First-principles data

CuBF5 [C2/c, #15] by r²SCAN -> me* 18.00 mₑ
NbScO4 [I41/a, #88] by mBEEF -> me* 1.90 mₑ
CsSi2BO6 [I41/acd] by r²SCAN -> me* 0.48 mₑ
K2CaSe2 [P-3m1, #164] by GLLB-SC -> me* 0.32 mₑ
V2Cs4O3S4 [Pnma, #62] by r2SCAN+rVV10 -> me* 7.90 mₑ
Ca3In2Si3O12 [Ia-3d] by r2SCAN, without spin-orbit coupling, over all directions -> me* 0.44 mₑ
CoNaCs2H6 [P-3m1, #164] by r²SCAN -> me* 1.10 mₑ
TiAl2Br8 [C2/c, #15] by r2SCAN+U+rVV10 -> me* 34.00 mₑ
NaAlSnTe3Se [P1] by AM05 -> me* 0.56 mₑ
ScHOSe [P21/m, #11] by r²SCAN -> me* 1.25 mₑ
GaHgSCl [P3m1, #156] by r2SCAN+rVV10 -> me* 0.26 mₑ
MgGeSe2 [P-3m1, #164] by r²SCAN -> me* 0.19 mₑ
Hf3SiO8 [I-42m, #121] by r²SCAN -> me* 1.80 mₑ
MnLi2I5 [Cm, #8] by r2SCAN+U+rVV10 -> me* 0.53 mₑ
Na2CaVO9P2 [Pnma, #62] by r2SCAN+U -> me* 15.00 mₑ
WNiMg2O6 [P21/c, #14] by r2SCAN+U -> me* 4.40 mₑ